formula, symmetry, theory, result
C7H3F2As, P21/m, r²SCAN+D3(BJ), volume of the unit cell (Z = 2) 345.5 Å³
ZrNbCoSi2, I-4m2, r²SCAN, volume of the unit cell 159.2 Å³; number of formula units Z 2